Simulation summary

| Compound | Method | Remark | Result |
|---|---|---|---|
| amorphous 37.3In2O3-41.8SnO2-11.9Al2O3-9ZnO (mol%) | r2SCAN+rVV10 | a learned potential made the glass | phonon heat capacity C_v(100 K) in the harmonic approximation 0.169 J/g·K; phonon heat capacity C_v(150 K) in the harmonic approximation 0.250 J/g·K; phonon heat capacity C_v(200 K) in the harmonic approximation 0.313 J/g·K; phonon heat capacity C_v(250 K) in the harmonic approximation 0.361 J/g·K; phonon heat capacity C_v(300 K) in the harmonic approximation 0.396 J/g·K; phonon heat capacity C_v(400 K) in the harmonic approximation 0.441 J/g·K |
| amorphous Al0.89Ba0.11O0.678N0.511 | r2SCAN+rVV10 | a learned potential made the glass | phonon heat capacity C_v(500 K) in the harmonic approximation 0.801 J/g·K; phonon heat capacity C_v(600 K) in the harmonic approximation 0.842 J/g·K |
| amorphous 29.9La2O3-46.8HfO2-23.4SiO2 (mol%) | r2SCAN+rVV10 | a learned potential made the glass | phonon heat capacity C_v(500 K) in the harmonic approximation 0.382 J/g·K; phonon heat capacity C_v(600 K) in the harmonic approximation 0.394 J/g·K |
| amorphous Si18Ge13Se47Te22 | r2SCAN+rVV10 | a learned potential made the glass | phonon heat capacity C_v(100 K) in the harmonic approximation 0.203 J/g·K; phonon heat capacity C_v(150 K) in the harmonic approximation 0.243 J/g·K; phonon heat capacity C_v(200 K) in the harmonic approximation 0.266 J/g·K; phonon heat capacity C_v(250 K) in the harmonic approximation 0.280 J/g·K; phonon heat capacity C_v(300 K) in the harmonic approximation 0.289 J/g·K; phonon heat capacity C_v(400 K) in the harmonic approximation 0.298 J/g·K |
| amorphous 34.2B2O3-34.9MgO-17.4SiO2-13.4CaO (mol%) | r2SCAN+rVV10 | a learned potential made the glass | phonon heat capacity C_v(500 K) in the harmonic approximation 1.10 J/g·K; phonon heat capacity C_v(600 K) in the harmonic approximation 1.18 J/g·K |
| amorphous 62.8In2O3-14.2Ga2O3-23ZnO (mol%) | r2SCAN+rVV10 | a learned potential made the glass | phonon heat capacity C_v(500 K) in the harmonic approximation 0.446 J/g·K; phonon heat capacity C_v(600 K) in the harmonic approximation 0.458 J/g·K |
| amorphous 36.1Ga2O3-44.9ZnO-19WO3 (mol%) | r2SCAN+rVV10 | a learned potential made the glass | phonon heat capacity C_v(100 K) in the harmonic approximation 0.199 J/g·K; phonon heat capacity C_v(150 K) in the harmonic approximation 0.286 J/g·K; phonon heat capacity C_v(200 K) in the harmonic approximation 0.352 J/g·K; phonon heat capacity C_v(250 K) in the harmonic approximation 0.402 J/g·K; phonon heat capacity C_v(300 K) in the harmonic approximation 0.439 J/g·K; phonon heat capacity C_v(400 K) in the harmonic approximation 0.488 J/g·K |
| Fe67B20Hf13 glass | r2SCAN | a learned potential made the glass | phonon heat capacity C_v(500 K) in the harmonic approximation 0.375 J/g·K; phonon heat capacity C_v(600 K) in the harmonic approximation 0.382 J/g·K |
| amorphous Hf0.74La0.26O0.916N0.636 | r2SCAN+rVV10 | a learned potential made the glass | phonon heat capacity C_v(100 K) in the harmonic approximation 0.121 J/g·K; phonon heat capacity C_v(150 K) in the harmonic approximation 0.172 J/g·K; phonon heat capacity C_v(200 K) in the harmonic approximation 0.210 J/g·K; phonon heat capacity C_v(250 K) in the harmonic approximation 0.239 J/g·K; phonon heat capacity C_v(300 K) in the harmonic approximation 0.259 J/g·K; phonon heat capacity C_v(400 K) in the harmonic approximation 0.286 J/g·K |
| amorphous 63.6ZnO-13.6In2O3-22.7SiO2 (mol%) | r2SCAN+rVV10 | a learned potential made the glass | phonon heat capacity C_v(500 K) in the harmonic approximation 0.562 J/g·K; phonon heat capacity C_v(600 K) in the harmonic approximation 0.582 J/g·K |
| amorphous H49C40B11 at 1.324 g/cm³ | r2SCAN+rVV10 | a learned potential made the glass | phonon heat capacity C_v(100 K) in the harmonic approximation 0.413 J/g·K; phonon heat capacity C_v(150 K) in the harmonic approximation 0.637 J/g·K; phonon heat capacity C_v(200 K) in the harmonic approximation 0.853 J/g·K; phonon heat capacity C_v(250 K) in the harmonic approximation 1.07 J/g·K; phonon heat capacity C_v(300 K) in the harmonic approximation 1.29 J/g·K; phonon heat capacity C_v(400 K) in the harmonic approximation 1.69 J/g·K |
| amorphous Sb23Te39Se38 | r2SCAN+rVV10 | a learned potential made the glass | phonon heat capacity C_v(100 K) in the harmonic approximation 0.187 J/g·K; phonon heat capacity C_v(150 K) in the harmonic approximation 0.209 J/g·K; phonon heat capacity C_v(200 K) in the harmonic approximation 0.218 J/g·K; phonon heat capacity C_v(250 K) in the harmonic approximation 0.223 J/g·K; phonon heat capacity C_v(300 K) in the harmonic approximation 0.225 J/g·K; phonon heat capacity C_v(400 K) in the harmonic approximation 0.228 J/g·K |